1. NaCo2Al3O9 in P-3: r2SCAN conventional cell volume (30 atoms) 277.2 Å³
2. cubic ZrN: PBE unit cell volume (Z = 4) 97.06 Å³, volume per atom 12.13 Å³
3. tetragonal InCuPd2 in I4/mmm: N12 unit cell volume (Z = 2) 121.5 Å³
4. alpha-Cu3As2O8 in P2_1/c: r2SCAN+U unit cell volume (26 atoms) 296.9 Å³, volume per atom 11.42 Å³
5. rhombohedral RhPtTe2 in R3m: r2SCAN+rVV10 volume of the unit cell (hexagonal axes, 12 atoms) 269.8 Å³
6. triclinic MoWO6 in P-1: r2SCAN unit cell volume 427.5 Å³, number of formula units Z 4
7. orthorhombic Al2Ga4P4S3 in Imm2: r2SCANh unit-cell volume 546.3 Å³, number of formula units Z 2
8. BaMn2OS2 in P4/mmm: r2SCAN+rVV10 volume of the unit cell (Z = 1) 113.2 Å³